DFT results

Task: estimate the r2SCAN+rVV10 result for the 189Os Mössbauer spectrum of Cs2OsP2 (space group Ibam).
Answer: Os IS (vs. 189Ir source) -0.48 mm/s

Q: What does r²SCAN give for 189Os Mössbauer spectroscopy of CsPaOsO6 (space group Imma, no. 74)?
A: The Os IS (vs. 189Ir source) is -0.95 mm/s.